First-principles data

r2SCAN+DMFT at 600 K with no U on the anions, paramagnetic run on BaVO3 (space group P63/mmc), double counting: following, bands: r2scan, kelvin: 600, wavelength: 5000 finished: DMFT energy of the lowest plasmon for the most conductive or the average polarisation = 1.35 eV